DFT-r2SCAN gives a (-111)-oriented surface of AlNbO₃ (aluminum niobium oxide) [P-1] a valence band maximum below the vacuum level of 4.5 eV. r2SCAN+U predicts that a (10-10)-oriented surface of Na₁₄Mn₂O₉ (sodium manganese oxide) [P-3] (Na₂O-terminated, with Na₂O and Na₂O beneath, from the bulk band edges) has a valence band maximum below the vacuum level of 2.5 eV. DFT-r2SCAN gives a (100)-oriented surface of Ba₄Zr₃TiO₁₂ (barium zirconium titanium oxide) [P4/mmm] (Ba₄O₄-terminated, with Zr₃TiO₈ beneath, from the bulk band edges) a valence band maximum below the vacuum level of 3.7 eV. MS0 predicts that a (001)-oriented surface of NaSnF₂Br [P2₁/m] (7.7 Å film) has a valence band maximum below the vacuum level of 5.8 eV.